DFT results

- Fe$_{4}$Ir$_{4}$Mn$_{4}$Al$_{3}$Ga (P$\bar{4}$3m, no. 215): r²SCAN cell volume V (16 atoms) 215.7 Å³, volume per atom 13.48 Å³
- Mg$_{3}$ZnSTeSe$_{2}$ (Amm2, no. 38): HSE unit cell volume 418.9 Å³, number of formula units Z 2